Calculated properties

Ca₃Mg₄Si₄ (Immm) | DFT-PBEsol | volume of the unit cell (22 atoms) 472.3 Å³
Ag₈Cu (C2/m) | EAM (force field) | unit cell volume (Z = 2) 297.8 Å³
LiCaAs (P6̄m2) | PET-MAD-S 1.6 (machine-learned potential) | cell volume V 64.14 Å³ | number of atoms in the cell 3
MnO (Pm3̄m) | r²SCAN+U | cell volume 20.10 Å³ | number of formula units Z 1
LaLiGa₃ (I4̄m2) | DFT (LDA) | conventional cell volume (Z = 2) 187.6 Å³
tetragonal RbCrF₃ perovskite | r²SCAN+U+rVV10 | cell volume (Z = 4) 300.0 Å³
francisite (BiCu₃O₂(SeO₃)₂Cl) | BLYP | cell volume 488.7 Å³ | number of formula units Z 2 | volume per atom 16.29 Å³
Ti₂AlB₆ (C2/m) | DFT-r2SCAN | unit cell volume 305.3 Å³ | number of formula units Z 4
gamma-N | rev-vdW-DF2 | unit cell volume 87.52 Å³ | number of atoms in the cell 4
BeZrTe (R-3m) | rev-vdW-DF2 | conventional cell volume (hexagonal axes, 18 atoms) 380.7 Å³
Hf₃PtS₈ (P3̄m1) | r²SCAN+D3(BJ) | conventional cell volume (Z = 1) 255.6 Å³
orthorhombic LiO₂ | DFT-r2SCAN | unit cell volume 53.70 Å³ | number of formula units Z 2